## Rh3In in I4/mmm
r²SCAN results
R(450 nm): 67 %
R(550 nm): 68 %
R(633 nm): 67 %
R(650 nm): 67 %

## Ag8AuIn2 in C2/m
r²SCAN results
R(450 nm): 70 %
R(550 nm): 80 %
R(633 nm): 80 %
R(650 nm): 81 %